Computed values

Br9Cd2Cs3Pb (space group P-3m1) / r2SCAN+rVV10 / ΔE_hull 19 meV atom⁻¹ / atomisation energy per atom 2.91 eV atom⁻¹ / mass density 4.84 g/cm³ / formation energy with SOC -1.455 eV atom⁻¹
BeCsSe3Y (space group Cmcm) / r2SCAN+rVV10 / ΔE_hull 18 meV atom⁻¹ / atomisation energy per atom 4.51 eV atom⁻¹ / mass density 4.53 g/cm³
LiO12P4Sb (space group C2/c) / DFT (r2SCAN) / ΔE_hull 0.0 meV atom⁻¹ / atomisation energy per atom 5.09 eV atom⁻¹ / mass density 3.27 g/cm³ / formation energy with SOC -2.207 eV atom⁻¹
Al2GeTe (space group I-42d) / r2SCAN+rVV10 / ΔE_hull 0.0 meV atom⁻¹ / atomisation energy per atom 3.76 eV atom⁻¹ / mass density 3.98 g/cm³ / formation energy with SOC -0.244 eV atom⁻¹
FeIrLi3O5 (space group P-1) / r2SCAN+U / ΔE_hull 28 meV atom⁻¹ / mass density 6.43 g/cm³ / formation energy with SOC -1.738 eV atom⁻¹
Sc2Se6Tl3Y (space group C2/m) / r2SCAN+rVV10 / ΔE_hull 6 meV atom⁻¹ / atomisation energy per atom 4.51 eV atom⁻¹ / mass density 6.58 g/cm³ / formation energy with SOC -1.464 eV atom⁻¹
Sr2YCoO6 (space group I4/mmm) / r2SCAN+U / ΔE_hull 106 meV atom⁻¹ / mass density 5.38 g/cm³
Fr2HgSe (space group Fm-3m) / r2SCAN+rVV10 / ΔE_hull 42 meV atom⁻¹ / mass density 7.46 g/cm³ / formation energy with SOC -0.882 eV atom⁻¹